[HSE06+SOC] junction between InSb and InAlSb (In content 62.5%), coherently strained to (110)-oriented InSb: electron barrier from the first layer into the second = 0.258 eV, hole barrier from the first layer into the second = 0.093 eV, calculated first layer's gap = 0.077 eV, calculated second layer's gap = 0.428 eV
[HSE06+SOC] junction between AlAsSb (Sb content 50%) and GaAsSb (Sb content 31.25%), coherently strained to (001)-oriented InP: electron barrier from the first layer into the second = -0.542 eV, hole barrier from the first layer into the second = -0.396 eV, calculated first layer's gap = 1.566 eV, calculated second layer's gap = 0.628 eV
[HSE06+SOC] junction between InAs and AlGaSb (Al content 75%), coherently strained to (001)-oriented In0.75Al0.25As: electron barrier from the first layer into the second = 1.20 eV, hole barrier from the first layer into the second = -0.375 eV, calculated first layer's gap = 0.316 eV, calculated second layer's gap = 1.14 eV
[HSE06+SOC] junction between InAlP (In content 12.5%) and AlGaP (Al content 43.75%), coherently strained to (001)-oriented GaP: electron barrier from the first layer into the second = 0.289 eV, hole barrier from the first layer into the second = -0.167 eV, calculated first layer's gap = 2.093 eV, calculated second layer's gap = 2.216 eV
[HSE06+SOC] Zn0.875Mg0.125S0.9375Te0.0625/AlP on ZnS(110) (remark: this method failed a lab check: barrier for electrons): electron barrier from the first layer into the second = -0.537 eV
[HSE06+SOC] junction between InGaAs (In content 31.25%) and In0.1875Al0.375Ga0.4375As, coherently strained to (001)-oriented InP: electron barrier from the first layer into the second = 0.444 eV, hole barrier from the first layer into the second = 0.178 eV, calculated first layer's gap = 0.589 eV, calculated second layer's gap = 1.21 eV
[HSE06+SOC] junction between CdMgTe (Cd content 75%) and Hg0.3125Cd0.625Mg0.0625Te, coherently strained to (001)-oriented CdTe: electron barrier from the first layer into the second = -0.581 eV, hole barrier from the first layer into the second = -0.272 eV, calculated first layer's gap = 1.643 eV, calculated second layer's gap = 0.790 eV
[HSE06+SOC] Si0.59375Ge0.40625/Si0.46875Ge0.53125 on Si0.4375Ge0.5625(001): electron barrier from the first layer into the second = 0.129 eV, hole barrier from the first layer into the second = -0.072 eV, calculated first layer's gap = 0.890 eV, calculated second layer's gap = 0.947 eV
[HSE06+SOC] junction between ZnCdSe (Zn content 31.25%) and MgSeTe (Te content 25%), coherently strained to (001)-oriented Zn0.375Cd0.625Se: electron barrier from the first layer into the second = 1.10 eV, hole barrier from the first layer into the second = 0.207 eV, calculated first layer's gap = 1.57 eV, calculated second layer's gap = 2.87 eV
[a dielectric-dependent hybrid+SOC] junction between β-AlGaO3 and β-(Al0.25Ga0.75)2O3, coherently strained to (010)-oriented β-Ga2O3: electron barrier from the first layer into the second = -0.598 eV, calculated first layer's gap = 6.12 eV, calculated second layer's gap = 5.44 eV
[HSE06+SOC] junction between ZnCdSe (Zn content 43.75%) and CdMgS (Cd content 75%), coherently strained to (001)-oriented InP: electron barrier from the first layer into the second = 0.152 eV, hole barrier from the first layer into the second = 0.700 eV, calculated first layer's gap = 1.684 eV, calculated second layer's gap = 2.536 eV
[HSE06+SOC] junction between InAlP (In content 75%) and In0.625Al0.1875Ga0.1875As0.1875P0.8125, coherently strained to (001)-oriented In0.75Al0.25P: electron barrier from the first layer into the second = -0.110 eV, hole barrier from the first layer into the second = -0.150 eV, calculated first layer's gap = 1.963 eV, calculated second layer's gap = 1.702 eV